Q: What does r²SCAN give for Mn₆AlGe (#200)?
A: The electronic density of states at the Fermi level N(E_F) is 0.56 per eV per atom.

Task: estimate the r²SCAN result for YPt₃Al₉ (#155).
Answer: electronic density of states at the Fermi level N(E_F) 0.14 per eV per atom

Task: estimate the r²SCAN + spin-orbit coupling result for Sc₂TiRh₅B₂ (#127) (remark: The undoped crystal's own electrons and holes change the coefficient by 10 μV/K or more up to 10²¹ per cm³ at 300 K, up to 10²¹ at 600 K and up to 10²¹ at 900 K, and the second set's often at heavier doping and lower temperature too. Those values, of which some even have their sign reversed, hang on the overlap, and on giving electrons and holes the same relaxation time. r2SCAN can close a real gap).
Answer: intrinsic a-axis conductivity per unit relaxation time (σ_a/τ) at T = 300 K 28 ×10¹⁸ per Ω m s, intrinsic a-axis conductivity per unit relaxation time (σ_a/τ) at T = 600 K 33 ×10¹⁸ per Ω m s, intrinsic a-axis conductivity per unit relaxation time (σ_a/τ) at T = 900 K 39 ×10¹⁸ per Ω m s, conductivity-to-relaxation-time ratio (undoped, c direction, 300 K) 630 ×10¹⁸ per Ω m s, conductivity-to-relaxation-time ratio (undoped, c direction, 600 K) 620 ×10¹⁸ per Ω m s and conductivity-to-relaxation-time ratio (undoped, c direction, 900 K) 610 ×10¹⁸ per Ω m s

Q: What does r²SCAN+U give for Zn₃MnF₈ (#8)?
A: The average volume per atom is 14 Å3/atom.